{"compound": "YPt2", "space_group": "Imma", "method": "DFT (r2SCAN)", "net magnetization [Bohr magnetons per atom]": 0.00}
{"compound": "Ca4BiO6", "space_group": "R3, rhombohedral", "method": "r²SCAN+rVV10", "net magnetization [Bohr magnetons per atom]": 0.00}